DFT results

With r2SCAN, we obtain for LaRuAl<sub>5</sub> (space group P4/mmm) a La-site V<sub>zz</sub> of -1.84 ×10²¹ V/m², an asymmetry parameter of the electric field gradient at La of 0.00, a magnitude of C<sub>Q</sub>(La) of 9.14 MHz, a highest zero-field quadrupole resonance frequency of the La nuclei of 1.96 MHz, a Ru-site V<sub>zz</sub> of -2.09 ×10²¹ V/m² and an asymmetry parameter of the electric field gradient at Ru of 0.00.
Calculations on Ti<sub>2</sub>Ni<sub>4</sub>Cu<sub>3</sub> (space group P-3m1) with r2SCAN yield a Ti-site V<sub>zz</sub> of 1.17 ×10²¹ V/m², an asymmetry parameter of the electric field gradient at Ti of 0.00, a magnitude of C<sub>Q</sub>(Ti) of 7.01 MHz and a highest zero-field quadrupole resonance frequency of the Ti nuclei of 1.50 MHz.
With r2SCAN, we obtain for Zr<sub>2</sub>Cu<sub>2</sub>In (space group P4/mbm) a Zr-site V<sub>zz</sub> of 6.75 ×10²¹ V/m², an asymmetry parameter of the electric field gradient at Zr of 0.83, a magnitude of C<sub>Q</sub>(Zr) of 28.7 MHz, a highest zero-field quadrupole resonance frequency of the Zr nuclei of 7.81 MHz, a Cu-site V<sub>zz</sub> of -2.25 ×10²¹ V/m² and an asymmetry parameter of the electric field gradient at Cu of 0.94.
With r2SCAN, we obtain for La2SeSF2 (space group P4mm) a Se-site V<sub>zz</sub> of -4.84 ×10²¹ V/m², an asymmetry parameter of the electric field gradient at Se of 0.00, a S-site V<sub>zz</sub> of -2.06 ×10²¹ V/m², an asymmetry parameter of the electric field gradient at S of 0.00, a magnitude of C<sub>Q</sub>(S) of 3.46 MHz and a highest zero-field quadrupole resonance frequency of the S nuclei of 1.73 MHz.
With r2SCAN, we obtain for CsAc(TeO3)2 (space group C2/c) a Te-site V<sub>zz</sub> of -42.0 ×10²¹ V/m² and an asymmetry parameter of the electric field gradient at Te of 0.29.
Calculations on Rb3YAc2S6 (space group C2/m) with r2SCAN+rVV10 yield an Y-site V<sub>zz</sub> of 1.46 ×10²¹ V/m², an asymmetry parameter of the electric field gradient at Y of 0.04, an Ac-site V<sub>zz</sub> of 17.3 ×10²¹ V/m² and an asymmetry parameter of the electric field gradient at Ac of 0.00.
Calculations on Na2HfWO6 (space group R-3) with r2SCAN yield a Na-site V<sub>zz</sub> of 0.93 ×10²¹ V/m², an asymmetry parameter of the electric field gradient at Na of 0.00, a magnitude of C<sub>Q</sub>(Na) of 2.34 MHz, a highest zero-field quadrupole resonance frequency of the Na nuclei of 1.17 MHz, a Hf-site V<sub>zz</sub> of 2.92 ×10²¹ V/m² and an asymmetry parameter of the electric field gradient at Hf of 0.00.
With r2SCAN, we obtain for ordered Hf<sub>0.25</sub>Ti<sub>0.75</sub>N (space group Pm-3m) a Hf-site V<sub>zz</sub> of 0.00 ×10²¹ V/m², a Ti-site V<sub>zz</sub> of 0.29 ×10²¹ V/m², an asymmetry parameter of the electric field gradient at Ti of 0.00, a magnitude of C<sub>Q</sub>(Ti) of 1.76 MHz and a highest zero-field quadrupole resonance frequency of the Ti nuclei of 0.377 MHz.
Calculations on Ba2Rh3Ge (space group R-3m) with r2SCAN yield a Ba-site V<sub>zz</sub> of 6.41 ×10²¹ V/m², an asymmetry parameter of the electric field gradient at Ba of 0.00, a magnitude of C<sub>Q</sub>(Ba) of 36.6 MHz, a highest zero-field quadrupole resonance frequency of the Ba nuclei of 18.3 MHz, a Rh-site V<sub>zz</sub> of -6.29 ×10²¹ V/m² and an asymmetry parameter of the electric field gradient at Rh of 0.84.
Calculations on Ca<sub>3</sub>CuGa<sub>3</sub>Sn<sub>2</sub> (space group P-62m) with r2SCAN yield a Sn-site V<sub>zz</sub> of -25.9 ×10²¹ V/m² and an asymmetry parameter of the electric field gradient at Sn of 0.00.
With r2SCAN, we obtain for Ti4In (space group Immm) an In-site V<sub>zz</sub> of 14.6 ×10²¹ V/m², an asymmetry parameter of the electric field gradient at In of 0.45, a magnitude of C<sub>Q</sub>(In) of 273 MHz and a highest zero-field quadrupole resonance frequency of the In nuclei of 44.8 MHz.
With r2SCAN+U, we obtain for NaBaMoF6 (space group P312) a Na-site V<sub>zz</sub> of 0.42 ×10²¹ V/m², an asymmetry parameter of the electric field gradient at Na of 0.00, a magnitude of C<sub>Q</sub>(Na) of 1.06 MHz, a highest zero-field quadrupole resonance frequency of the Na nuclei of 0.529 MHz, a Ba-site V<sub>zz</sub> of -4.31 ×10²¹ V/m² and an asymmetry parameter of the electric field gradient at Ba of 0.00.
Calculations on Li<sub>3</sub>TmAs<sub>2</sub> (space group P-3m1) with r2SCAN yield an As-site V<sub>zz</sub> of 0.77 ×10²¹ V/m², an asymmetry parameter of the electric field gradient at As of 0.00, a magnitude of C<sub>Q</sub>(As) of 5.76 MHz and a highest zero-field quadrupole resonance frequency of the As nuclei of 2.88 MHz.
With r2SCAN, we obtain for Ca<sub>3</sub>SiH<sub>2</sub> (space group Cmcm) a Si-site V<sub>zz</sub> of -2.01 ×10²¹ V/m², an asymmetry parameter of the electric field gradient at Si of 0.18, a H-site V<sub>zz</sub> of -0.062 ×10²¹ V/m², an asymmetry parameter of the electric field gradient at H of 0.03, a magnitude of C<sub>Q</sub>(H) of 0.0043 MHz and a highest zero-field quadrupole resonance frequency of the H nuclei of 0.0033 MHz.
Calculations on Ba2CaCuNi2F14 (space group C2/c) with r2SCAN+U yield a Ba-site V<sub>zz</sub> of 4.64 ×10²¹ V/m², an asymmetry parameter of the electric field gradient at Ba of 0.11, a magnitude of C<sub>Q</sub>(Ba) of 26.5 MHz, a highest zero-field quadrupole resonance frequency of the Ba nuclei of 13.3 MHz, a Ca-site V<sub>zz</sub> of -2.26 ×10²¹ V/m² and an asymmetry parameter of the electric field gradient at Ca of 0.77.
With r2SCAN, we obtain for KSr<sub>2</sub>Nb<sub>3</sub>O<sub>9</sub> (space group P-3m1) a K-site V<sub>zz</sub> of 0.52 ×10²¹ V/m², an asymmetry parameter of the electric field gradient at K of 0.00, a magnitude of C<sub>Q</sub>(K) of 0.754 MHz, a highest zero-field quadrupole resonance frequency of the K nuclei of 0.377 MHz, a Sr-site V<sub>zz</sub> of -0.69 ×10²¹ V/m² and an asymmetry parameter of the electric field gradient at Sr of 0.00.
With r2SCAN, we obtain for MgTiMoO<sub>6</sub> (space group P4<sub>2</sub>nm) a Mg-site V<sub>zz</sub> of -0.42 ×10²¹ V/m², an asymmetry parameter of the electric field gradient at Mg of 0.79, a magnitude of C<sub>Q</sub>(Mg) of 2.02 MHz, a highest zero-field quadrupole resonance frequency of the Mg nuclei of 0.554 MHz, a Ti-site V<sub>zz</sub> of -0.79 ×10²¹ V/m² and an asymmetry parameter of the electric field gradient at Ti of 0.72.
With r2SCAN, we obtain for Ba6Ag5Ga (space group Immm) a Ga-site V<sub>zz</sub> of 0.95 ×10²¹ V/m², an asymmetry parameter of the electric field gradient at Ga of 0.45, a magnitude of C<sub>Q</sub>(Ga) of 3.92 MHz and a highest zero-field quadrupole resonance frequency of the Ga nuclei of 2.02 MHz.
With r2SCAN, we obtain for CeCuSn (space group P63mc) a Cu-site V<sub>zz</sub> of 2.68 ×10²¹ V/m², an asymmetry parameter of the electric field gradient at Cu of 0.00, a magnitude of C<sub>Q</sub>(Cu) of 14.2 MHz, a highest zero-field quadrupole resonance frequency of the Cu nuclei of 7.12 MHz, a Sn-site V<sub>zz</sub> of 4.91 ×10²¹ V/m² and an asymmetry parameter of the electric field gradient at Sn of 0.02.
With r2SCAN, we obtain for ZrRh<sub>2</sub>Pt<sub>8</sub> (space group C2/m) a Zr-site V<sub>zz</sub> of -1.06 ×10²¹ V/m², an asymmetry parameter of the electric field gradient at Zr of 0.17, a magnitude of C<sub>Q</sub>(Zr) of 4.51 MHz, a highest zero-field quadrupole resonance frequency of the Zr nuclei of 1.35 MHz and a Rh-site V<sub>zz</sub> of 1.19 ×10²¹ V/m².
Calculations on Sr<sub>2</sub>Au<sub>4</sub>Ga<sub>3</sub>Al (space group P-4m2) with r2SCAN yield a Sr-site V<sub>zz</sub> of 1.28 ×10²¹ V/m², an asymmetry parameter of the electric field gradient at Sr of 0.40, a magnitude of C<sub>Q</sub>(Sr) of 9.47 MHz, a highest zero-field quadrupole resonance frequency of the Sr nuclei of 1.56 MHz, an Al-site V<sub>zz</sub> of -1.05 ×10²¹ V/m² and an asymmetry parameter of the electric field gradient at Al of 0.00.
Calculations on Ag<sub>2</sub>Ga<sub>10</sub>Sn (space group Fmmm) with r2SCAN yield an Ag-site V<sub>zz</sub> of -6.47 ×10²¹ V/m², an asymmetry parameter of the electric field gradient at Ag of 0.01, a Sn-site V<sub>zz</sub> of -2.61 ×10²¹ V/m² and an asymmetry parameter of the electric field gradient at Sn of 0.69.
With r2SCAN, we obtain for Mg2RuGe2 (space group C2/m) a Ru-site V<sub>zz</sub> of -5.52 ×10²¹ V/m², an asymmetry parameter of the electric field gradient at Ru of 0.57, a magnitude of C<sub>Q</sub>(Ru) of 61.5 MHz and a highest zero-field quadrupole resonance frequency of the Ru nuclei of 17.4 MHz.
Calculations on Ca<sub>2</sub>YNi<sub>6</sub>Zn<sub>9</sub> (space group P6/mmm) with r2SCAN yield a Ni-site V<sub>zz</sub> of 3.09 ×10²¹ V/m², an asymmetry parameter of the electric field gradient at Ni of 0.14, a magnitude of C<sub>Q</sub>(Ni) of 12.1 MHz and a highest zero-field quadrupole resonance frequency of the Ni nuclei of 6.07 MHz.
Calculations on FeRh<sub>2</sub>Se<sub>4</sub> (space group Cm) with r2SCAN yield a Fe-site V<sub>zz</sub> of -8.18 ×10²¹ V/m² and an asymmetry parameter of the electric field gradient at Fe of 0.84.
Calculations on In<sub>2</sub>TeS<sub>2</sub> (space group I4<sub>1</sub>md) with r2SCAN+rVV10 yield an In-site V<sub>zz</sub> of -8.89 ×10²¹ V/m², an asymmetry parameter of the electric field gradient at In of 0.64, a magnitude of C<sub>Q</sub>(In) of 166 MHz, a highest zero-field quadrupole resonance frequency of the In nuclei of 26.7 MHz, a Te-site V<sub>zz</sub> of -56.2 ×10²¹ V/m² and an asymmetry parameter of the electric field gradient at Te of 0.20.
Calculations on thorium disilicide (space group I4<sub>1</sub>/amd) with r2SCAN yield a Th-site V<sub>zz</sub> of 7.37 ×10²¹ V/m², an asymmetry parameter of the electric field gradient at Th of 0.00, a magnitude of C<sub>Q</sub>(Th) of 554 MHz, a highest zero-field quadrupole resonance frequency of the Th nuclei of 166 MHz, a Si-site V<sub>zz</sub> of -3.16 ×10²¹ V/m² and an asymmetry parameter of the electric field gradient at Si of 0.07.
Calculations on La<sub>3</sub>Cu<sub>2</sub>Ag (space group P-3m1) with r2SCAN yield an Ag-site V<sub>zz</sub> of -1.00 ×10²¹ V/m² and an asymmetry parameter of the electric field gradient at Ag of 0.00.
Calculations on AgAu4Ga2 (space group C2/m) with r2SCAN yield an Ag-site V<sub>zz</sub> of 3.69 ×10²¹ V/m², a Ga-site V<sub>zz</sub> of 8.25 ×10²¹ V/m², an asymmetry parameter of the electric field gradient at Ga of 0.42, a magnitude of C<sub>Q</sub>(Ga) of 34.1 MHz and a highest zero-field quadrupole resonance frequency of the Ga nuclei of 17.6 MHz.
With r2SCAN+rVV10, we obtain for NaTlZrBr6 (space group P-31c) a Zr-site V<sub>zz</sub> of -0.57 ×10²¹ V/m², an asymmetry parameter of the electric field gradient at Zr of 0.00, a magnitude of C<sub>Q</sub>(Zr) of 2.43 MHz, a highest zero-field quadrupole resonance frequency of the Zr nuclei of 0.729 MHz, a Br-site V<sub>zz</sub> of 14.5 ×10²¹ V/m² and an asymmetry parameter of the electric field gradient at Br of 0.31.
Calculations on CaLaRh<sub>2</sub>As<sub>2</sub> (space group Imm2) with r2SCAN yield a Ca-site V<sub>zz</sub> of -0.52 ×10²¹ V/m², an asymmetry parameter of the electric field gradient at Ca of 0.03, a magnitude of C<sub>Q</sub>(Ca) of 0.513 MHz, a highest zero-field quadrupole resonance frequency of the Ca nuclei of 0.110 MHz, a La-site V<sub>zz</sub> of 2.51 ×10²¹ V/m² and an asymmetry parameter of the electric field gradient at La of 0.09.
With r2SCAN, we obtain for Ni<sub>8</sub>AlP<sub>2</sub> (space group Immm) an Al-site V<sub>zz</sub> of 0.55 ×10²¹ V/m², an asymmetry parameter of the electric field gradient at Al of 0.10, a magnitude of C<sub>Q</sub>(Al) of 1.94 MHz, a highest zero-field quadrupole resonance frequency of the Al nuclei of 0.582 MHz, a P-site V<sub>zz</sub> of -2.04 ×10²¹ V/m² and an asymmetry parameter of the electric field gradient at P of 0.75.